DFT results

r2SCAN meta-GGA run on La6Zn5In in Cmmm finished: reflectance (450 nm) = 61 %, reflectance (550 nm) = 62 %, reflectance (633 nm) = 59 %, reflectance (650 nm) = 59 %
DFT (PBEsol) run on ZrTaN2 in Pmma, same cell size and shape as TaNbN2 finished: density of states within about 0.2 eV of the Fermi level = 0.333 states/eV per atom
r²SCAN+rVV10 run on Ta (110) [Im-3m]/Er (10-11) [P6_3/mmc] interface finished: work of separation = 3.13 J/m², shortest distance across = 3.00 Å, contact potential = 1.65 eV
r2SCAN meta-GGA run on SrNiF6 in R-3m, ε_biax = -4.5% in the (11-20) plane, all other strains zero finished: computed smallest direct gap = 2.212 eV
r2SCAN meta-GGA run on Zn3Al2 in Fddd finished: absorption of a small sphere in water (400 to 700 nm) = 3.7 μm²/μm³, absorption of a small sphere in water (700 to 1350 nm) = 2.6 μm²/μm³
r2SCAN meta-GGA run on La21Fe8C12Bi7 in Fm-3m, (100)-oriented surface, terminated by a half layer of C, with 4 La beneath finished: work function = 2.8 eV
r²SCAN+rVV10 with HSE06 band edges run on In2Ge2O7 (110) [C2/m]/MoS2 (0001) [P6_3/mmc] interface finished: valence offset (film less substrate) = -3.18 eV, conduction offset (film less substrate) = -0.749 eV
r²SCAN with HSE06 band edges run on MgCrO4 (magnesium chromate) in Cmcm, H_i finished: transition level above valence band (+1/0) = 2.40 eV, transition level below conduction band (+1/0) = 1.39 eV
r2SCAN meta-GGA run on Zr4Sb2AsP in P-3m1 finished: electron phonon coupling lambda = 0.17, three lowest branches share of lambda = 17 %, superconducting temperature = 0.00 K, superconducting temperature anisotropic = 0.00 K, Sommerfeld coefficient with phonon enhancement = 6.6 mJ/(K² mol of formula units), states of both spins at Fermi level = 0.30 per eV per atom
r²SCAN+rVV10 with HSE06 band edges run on trigonal selenium in P3_121, P_Se, in the growth regime where the defect forms most readily finished: formation energy with Fermi level at valence band top (charge -1) = 1.53 eV
r2SCAN meta-GGA run on Ca3Ag4Ge4 in Immm, (001) surface, ending in Ca over 2 Ag finished: work function = 2.7 eV
r²SCAN+rVV10 run on Pb5STe4 in R3m finished: computed band gap = 0.5 eV
HSE06 hybrid DFT run on LaMg6In2 in P4/mmm finished: energy of formation = -0.2 eV per atom
r2SCAN meta-GGA run on YCoIn4Ga in P4/mmm finished: unscreened plasma energy of free electrons = 4.53 eV, least unscreened plasma energy over polarisations = 3.59 eV, lowest plasmon = 12.83 eV, sunlight absorbed by an opaque piece = 38 %, daylight through a 10 nm film = 13 %, width of hyperbolic range = 0.00 eV
r²SCAN+rVV10 run on Ca2Ge3O8 in C2/m finished: energy of formation = -2.4 eV per atom
r2SCAN meta-GGA run on Zr2Co3Al in P6_3/mmc, (11-23)-oriented surface finished: surface energy = 2.2 J/m²